* crystalline CdNb on amorphous ZrO2 with 4.5 O/nm² between them: r²SCAN (remark: a learned potential made the glass) work function of the parted electrode 4.587 eV, unrelaxed work of separation 3.189 J/m²